We ran r2SCAN with spin–orbit coupling on hole transport in Hf7ZrO16 (hafnium zirconium oxide) in No. 119 and found that its thermopower at 600 K for a doping level of 1e+18 cm⁻³ is 863 μV/K, its thermopower at 600 K for a doping level of 1e+19 cm⁻³ is 665 μV/K, its thermopower at 600 K for a doping level of 1e+20 cm⁻³ is 466 μV/K and its thermopower at 600 K for a doping level of 1e+21 cm⁻³ is 270 μV/K.
When holes in NaInSi2O6 in C2/c is calculated with r2SCAN with spin–orbit coupling, the thermopower at 600 K for a doping level of 1e+18 cm⁻³ is 766 μV/K, the thermopower at 600 K for a doping level of 1e+19 cm⁻³ is 568 μV/K, the thermopower at 600 K for a doping level of 1e+20 cm⁻³ is 370 μV/K and the thermopower at 600 K for a doping level of 1e+21 cm⁻³ is 176 μV/K.
We ran HSE06 with spin–orbit coupling on hole transport in α-B in No. 166 and found that its thermopower at 600 K for a doping level of 1e+18 cm⁻³ is 480 μV/K, its thermopower at 600 K for a doping level of 1e+19 cm⁻³ is 285 μV/K and its thermopower at 600 K for a doping level of 1e+20 cm⁻³ is 119 μV/K.
When conduction electrons in Ge8Te7Se in No. 160 is calculated with r2SCAN with spin–orbit coupling (remark: The undoped crystal's own electrons and holes change the coefficient by 10 μV/K or more up to 10¹⁹ per cm³ at 600 K and up to 10¹⁹ at 900 K, and the second set's often at heavier doping and lower temperature too. Those values, of which some even have their sign reversed, hang on the gap, and on giving electrons and holes the same relaxation time. r2SCAN usually makes a gap too narrow. HSE06 gives these bands a gap of 0.52 eV), the thermopower at 600 K for a doping level of 1e+18 cm⁻³ is -99 μV/K, the thermopower at 600 K for a doping level of 1e+19 cm⁻³ is -270 μV/K, the thermopower at 600 K for a doping level of 1e+20 cm⁻³ is -168 μV/K and the thermopower at 600 K for a doping level of 1e+21 cm⁻³ is -113 μV/K.
When conduction electrons in Zr3Ni2Pd2Sb4 (zirconium nickel palladium antimonide) in No. 6 is calculated with HSE06 with spin–orbit coupling, the thermopower at 600 K for a doping level of 1e+18 cm⁻³ is -21 μV/K, the thermopower at 600 K for a doping level of 1e+19 cm⁻³ is -21 μV/K, the thermopower at 600 K for a doping level of 1e+20 cm⁻³ is -23 μV/K and the thermopower at 600 K for a doping level of 1e+21 cm⁻³ is -32 μV/K.
We ran r2SCAN with spin–orbit coupling on electrons in YAsOSe2 in P4/nmm (remark: The undoped crystal's own electrons and holes change the coefficient by 10 μV/K or more up to 10¹⁹ per cm³ at 300 K, up to 10²⁰ at 600 K and up to 10²⁰ at 900 K, and the second set's often at heavier doping and lower temperature too. Those values hang on the gap, and on giving electrons and holes the same relaxation time. r2SCAN usually makes a gap too narrow) and found that its thermopower at 600 K for a doping level of 1e+18 cm⁻³ is -15 μV/K, its thermopower at 600 K for a doping level of 1e+19 cm⁻³ is -86 μV/K, its thermopower at 600 K for a doping level of 1e+20 cm⁻³ is -264 μV/K and its thermopower at 600 K for a doping level of 1e+21 cm⁻³ is -126 μV/K.
When electrons in Sr2GeN2 in Cmce is calculated with r2SCAN with spin–orbit coupling (remark: The undoped crystal's own electrons and holes change the coefficient by 10 μV/K or more up to 10²⁰ per cm³ at 300 K, up to 10²⁰ at 600 K and up to 10²⁰ at 900 K, and the second set's often at heavier doping and lower temperature too. Those values hang on the overlap, and on giving electrons and holes the same relaxation time. r2SCAN can close a real gap. HSE06 gives these bands a gap of 0.01 eV), the thermopower at 600 K for a doping level of 1e+18 cm⁻³ is -20 μV/K, the thermopower at 600 K for a doping level of 1e+19 cm⁻³ is -24 μV/K, the thermopower at 600 K for a doping level of 1e+20 cm⁻³ is -57 μV/K and the thermopower at 600 K for a doping level of 1e+21 cm⁻³ is -43 μV/K.
We ran HSE06 with spin–orbit coupling on conduction electrons in Ru4Al3B2 (ruthenium aluminum boride) in No. 123 and found that its thermopower at 600 K for a doping level of 1e+18 cm⁻³ is 0 μV/K, its thermopower at 600 K for a doping level of 1e+19 cm⁻³ is 0 μV/K, its thermopower at 600 K for a doping level of 1e+20 cm⁻³ is 0 μV/K and its thermopower at 600 K for a doping level of 1e+21 cm⁻³ is 0 μV/K.
We ran HSE06 with spin–orbit coupling on conduction electrons in Y2CuInS4 (yttrium copper indium sulfide) in No. 63 and found that its thermopower at 600 K for a doping level of 1e+18 cm⁻³ is -593 μV/K, its thermopower at 600 K for a doping level of 1e+19 cm⁻³ is -396 μV/K, its thermopower at 600 K for a doping level of 1e+20 cm⁻³ is -207 μV/K and its thermopower at 600 K for a doping level of 1e+21 cm⁻³ is -50 μV/K.
We ran HSE06 with spin–orbit coupling on hole transport in wurtz-stannite Cu2HgSiSe4 and found that its thermopower at 600 K for a doping level of 1e+18 cm⁻³ is 613 μV/K, its thermopower at 600 K for a doping level of 1e+19 cm⁻³ is 417 μV/K, its thermopower at 600 K for a doping level of 1e+20 cm⁻³ is 236 μV/K and its thermopower at 600 K for a doping level of 1e+21 cm⁻³ is 98 μV/K.
We ran HSE06 with spin–orbit coupling on conduction electrons in ZnInGaTeSe3 in No. 1 and found that its thermopower at 600 K for a doping level of 1e+18 cm⁻³ is -362 μV/K, its thermopower at 600 K for a doping level of 1e+19 cm⁻³ is -180 μV/K and its thermopower at 600 K for a doping level of 1e+20 cm⁻³ is -81 μV/K.
When conduction electrons in Ca2GeSiN4 in No. 82 is calculated with HSE06 with spin–orbit coupling, the thermopower at 600 K for a doping level of 1e+18 cm⁻³ is -452 μV/K, the thermopower at 600 K for a doping level of 1e+19 cm⁻³ is -259 μV/K, the thermopower at 600 K for a doping level of 1e+20 cm⁻³ is -112 μV/K and the thermopower at 600 K for a doping level of 1e+21 cm⁻³ is -106 μV/K.
We ran r2SCAN with spin–orbit coupling on conduction electrons in C5H5N2NaO4 in No. 2 (remark: The electrons are so heavy that they may hop rather than move in bands, which the calculation assumes) and found that its thermopower at 600 K for a doping level of 1e+18 cm⁻³ is -778 μV/K, its thermopower at 600 K for a doping level of 1e+19 cm⁻³ is -580 μV/K, its thermopower at 600 K for a doping level of 1e+20 cm⁻³ is -381 μV/K and its thermopower at 600 K for a doping level of 1e+21 cm⁻³ is -179 μV/K.
When electrons in beta-NaVO3 in Pnma is calculated with HSE06 with spin–orbit coupling (remark: The electrons are so heavy that they may hop rather than move in bands, which the calculation assumes), the thermopower at 600 K for a doping level of 1e+18 cm⁻³ is -850 μV/K, the thermopower at 600 K for a doping level of 1e+19 cm⁻³ is -652 μV/K, the thermopower at 600 K for a doping level of 1e+20 cm⁻³ is -454 μV/K and the thermopower at 600 K for a doping level of 1e+21 cm⁻³ is -256 μV/K.
When conduction electrons in P2TeSe6 in No. 146 is calculated with HSE06 with spin–orbit coupling, the thermopower at 600 K for a doping level of 1e+18 cm⁻³ is -688 μV/K, the thermopower at 600 K for a doping level of 1e+19 cm⁻³ is -490 μV/K, the thermopower at 600 K for a doping level of 1e+20 cm⁻³ is -294 μV/K and the thermopower at 600 K for a doping level of 1e+21 cm⁻³ is -115 μV/K.
We ran r2SCAN with spin–orbit coupling on holes in Sr2Mg2P3 in C2/m (remark: The undoped crystal's own electrons and holes change the coefficient by 10 μV/K or more up to 10¹⁹ per cm³ at 900 K, and the second set's often at heavier doping and lower temperature too. Those values hang on the gap, and on giving electrons and holes the same relaxation time. r2SCAN usually makes a gap too narrow. HSE06 gives these bands a gap of 1.10 eV) and found that its thermopower at 600 K for a doping level of 1e+18 cm⁻³ is 588 μV/K, its thermopower at 600 K for a doping level of 1e+19 cm⁻³ is 397 μV/K, its thermopower at 600 K for a doping level of 1e+20 cm⁻³ is 205 μV/K and its thermopower at 600 K for a doping level of 1e+21 cm⁻³ is 30 μV/K.